Simulation summary

[r2SCAN+rVV10] NbNi2As3 in C2/m, monoclinic: volume of the conventional unit cell (24 atoms) = 372.2 Å³
[r²SCAN] ZnSiN2 in I-42d, tetragonal: unit-cell volume = 163.8 Å³, number of atoms in the cell = 16, volume per atom = 10.24 Å³
[MACE-MPA-0 (machine-learned potential)] Cr in P63/mmc, hexagonal: cell volume V (4 atoms) = 48.58 Å³
[PBEsol] Pb3Zn2S5 in I-4m2: unit cell volume = 544.6 Å³, number of atoms in the cell = 20
[r²SCAN] RuP4H4 in C2/m: unit cell volume (18 atoms) = 212.4 Å³
[r²SCAN] Y2InAl2N5 in R3m, rhombohedral: cell volume V (hexagonal axes, 30 atoms) = 350.7 Å³
[r²SCAN] FeOs in P4/nmm: cell volume V = 52.24 Å³, number of atoms in the cell = 4
[PBE+U] Li3FeF6 in R-3: cell volume (hexagonal axes, 60 atoms) = 654.6 Å³, volume per atom = 10.91 Å³
[MACE-MPA-0 (machine-learned potential)] h-WO3 in P6/mmm, hexagonal: conventional cell volume (Z = 3) = 188.4 Å³
[PBE] KMnMoF6 in F-43m, cubic: conventional cell volume (Z = 4) = 586.1 Å³, volume per atom = 16.28 Å³
[r²SCAN] EuMo6S8 in P-1, triclinic: volume of the unit cell = 282.9 Å³, number of formula units Z = 1, volume per atom = 18.86 Å³
[PBEsol] Zr2VW3 in P4/mmm: volume of the unit cell (Z = 1) = 101.2 Å³, volume per atom = 16.86 Å³
[r²SCAN] V8In in C2/m, monoclinic: volume of the unit cell (18 atoms) = 256.4 Å³
[LDA] Rh3Ga in Pm-3m, cubic: unit-cell volume = 53.17 Å³, number of atoms in the cell = 4
[r²SCAN] Rh4Ni2AlIn5 in I4/mmm, tetragonal: volume of the conventional unit cell = 372.3 Å³, number of formula units Z = 2
[PET-OMAD-S (machine-learned potential)] Zn2MgBr6 in P-3m1, trigonal: unit-cell volume (9 atoms) = 248.0 Å³